DFT results

| formula | symmetry | functional | lowest zone-centre optic mode frequency (negative when imaginary) [cm⁻¹] |
|---|---|---|---|
| In4Au2Pd | R-3m | r²SCAN | 50.16 |